Calculated properties

| compound | space group | theory | remark | result |
|---|---|---|---|---|
| rhombohedral In4SnS8 | R3m | r²SCAN | - | Vzz at the Sn nucleus 4.03 ×10²¹ V/m²; ηQ(Sn) 0.00 |
| orthorhombic Sc3Pt2Si3 | Cmcm | r²SCAN | - | average Bader volume of Sc 11.0 Å^3; average Bader volume of Pt 25.1 Å^3; average Bader volume of Si 17.8 Å^3 |
| rhombohedral InCrO3 | R-3 | r2SCAN+U | without LO-TO splitting | highest phonon wavenumber at q = 0 (without LO–TO splitting) 654 cm⁻¹ |
| CrB-type YGe | - | r²SCAN | - | cell volume per atom 22.7 Å³/atom |